DFT results

r2SCAN meta-GGA predicts that La4FeOS6 (P63mc) (remark: has imaginary modes) has a most imaginary phonon frequency of -26 cm-1, a highest phonon frequency of 401 cm-1 and a highest longitudinal phonon frequency at gamma of 396 cm-1.